1. Sc4Mg3Rh (P4/mmm): DFT (r2SCAN) plasma frequency 3.63 eV, rms Fermi velocity ⟨v_F²⟩^(1/2) 3.70 ×10⁵ m/s, interconnect figure of merit ρλ 15.1 ×10⁻¹⁶ Ω m², minimum plasma energy ħω_p 3.35 eV, largest principal plasma frequency 3.76 eV, figure of merit ρλ along the optimal transport axis 14.7 ×10⁻¹⁶ Ω m²
2. ScIrGa2 (Cmcm), (110) surface, 11.5 Å film: r2SCAN+rVV10 surface energy 2.06 J m⁻²
3. BaMo(PO4)2 (P-1): r2SCAN+U and HSE06 frequency of the highest polar LO mode 1181 cm^-1
4. Y2GeP (Cmcm): hybrid DFT (HSE06) V/N 22.8 Å³/atom
5. ilmenite-type CuVO3 (R-3): DFT (r2SCAN) Δa/a_0 in percent at a ΔV/V_0 of 1% 0.23, per cent change in c-axis length for a unit-cell volume change of 1 per cent 0.53
6. PbZn3S2Se2 (Pm): HISS minimum optical phonon frequency ω_min at the Γ point (imaginary modes negative) 37.18 cm^-1
7. wadeite-type Rb2SnSi3O9: DFT (r2SCAN) F_vib(50 K) 82 meV atom⁻¹, F_vib(100 K) 80 meV atom⁻¹, F_vib(200 K) 70 meV atom⁻¹, F_vib(298 K) 53 meV atom⁻¹, F_vib(600 K) -32 meV atom⁻¹, F_vib(1000 K) -196 meV atom⁻¹
8. BaNbSb2O8 (P-3m1): MACE-MPA-0 (machine-learned potential) C11 60.42 GPa, C12 51.51 GPa, C13 20.46 GPa, C33 68.22 GPa, C44 6.73 GPa
9. CaAuZn11 (C2/m): DFT (r2SCAN) Ca-site V_zz -0.47 ×10²¹ V/m², η of the EFG at Ca 0.47, magnitude of the Ca quadrupole coupling constant 0.468 MHz, highest-frequency Ca NQR line 0.098 MHz
10. Mg4Zn3CdSe8 (C2): r2SCAN0 calculated min. direct gap 3.849 eV
11. AgH2As3O9 (P-1): DFT (r2SCAN) ⟨V_Bader⟩(Ag) 20.0 Å3, ⟨V_Bader⟩(H) 1.5 Å3, ⟨V_Bader⟩(As) 7.1 Å3, ⟨V_Bader⟩(O) 14.9 Å3
12. HfZrOsPdSb2 (R3m): DFT (PBEsol) shear elastic modulus 65 GPa, modulus of elasticity 171 GPa
13. ScGa2AlO6 (C2/c), at 600 K: DFT (r2SCAN) ω at 50% κ_ph accumulation (100 nm grains) 91 cm^-1, ω at 90% κ_ph accumulation (100 nm grains) 283 cm^-1
14. SiYOx glass (Si:Y = 78:22): a learned potential volumetric mass density 2.807 g/cc, number density 68.142 atoms/nm³, average coordination number of the cations 4.469
15. Y11N13 (P4/mmm): DFT (r2SCAN) V/N 15.3 Å³/atom
16. Nb2V10Au3Hg (Pmmm), temperature: 300: Boltzmann equation in PET-OMat, on a structure that the potential relaxed and DFT didn't (remark: without scattering by electrons or spins; metallic, and in good metals electrons carry most of the heat; the lattice part leaves out scattering by electrons, so may be too high) direction-averaged lattice thermal conductivity at 300 K from the phonon BTE with a machine-learning interatomic potential 7.50 W/mK, lattice thermal conductivity along the most conductive direction at 300 K from the Boltzmann transport equation with a machine-learned potential 8.91 W/mK, smallest principal value of the MLIP-based BTE lattice thermal conductivity tensor at 300 K 5.32 W/mK, κ_L anisotropy (max/min) at 300 K from the phonon BTE with an ML potential 1.67, direction-averaged LTC in the isotopically pure limit at 300 K (MLP-based phonon BTE) 7.54 W/mK, 300 K lattice thermal conductivity (LTC) along a from the Peierls–Boltzmann equation using a machine-learned potential 5.32 W/mK
17. YTiCo2 (P4/mmm): r2SCAN + spin-orbit coupling Co orbital moment for magnetization along the c axis 0.043 μB, m_orb(Co) for M ∥ a 0.049 μB
18. BaAl2GeS6 (P1), at a temperature of 600 K: DFT (r2SCAN) a-axis lattice thermal conductivity of a single 100 nm grain 0.55 W/mK, lattice thermal conductivity along the b axis within a single 100 nm grain 0.55 W/mK, single-grain lattice thermal conductivity κ_l (c axis, 100 nm grain) 0.58 W/mK
19. C16H22CuN4O10 (P-1): r2SCAN+rVV10 shifted to the HSE06 gap energy at which direct absorption first reaches 1 per micrometre 4.02 eV, calculated absorption onset relative to the band gap 0.12 eV, energy at which direct absorption first reaches 10 per micrometre 5.03 eV, absorption coefficient at 589 nm from direct transitions 0.00 per μm, ideal PCE at 0.5 μm absorber thickness (direct transitions only) 0.0 %
20. LiTiCoSn (F-43m), same cell size and shape as LiTiRhSn: DD-r2SCANH calculated min. direct gap 1.648 eV, largest atomic spin magnetic moment 0.001 μB
21. V6PdSb (Pm-3): DFT (r2SCAN) shear elastic modulus 73.7 GPa, modulus of elasticity 187 GPa, Poisson's ratio 0.27, ρ_calc 7.52 g/cc, bulk modulus 134 GPa, A^U 0.21
22. Mg6Rh5In (Immm): DFT (r2SCAN) plasma frequency 4.19 eV, rms Fermi velocity ⟨v_F²⟩^(1/2) 6.65 ×10⁵ m/s, interconnect figure of merit ρλ 20.2 ×10⁻¹⁶ Ω m², minimum plasma energy ħω_p 3.78 eV, largest principal plasma frequency 4.58 eV, figure of merit ρλ along the optimal transport axis 17.6 ×10⁻¹⁶ Ω m²
23. Cs2LiMnBr6 (P-3m1): r2SCAN+U+rVV10 ⟨V_Bader⟩(Cs) 37.0 Å3, ⟨V_Bader⟩(Li) 3.7 Å3, ⟨V_Bader⟩(Mn) 10.8 Å3, ⟨V_Bader⟩(Br) 36.2 Å3
24. CaNi2Si (Pmmn): DFT (r2SCAN) compression modulus 82 GPa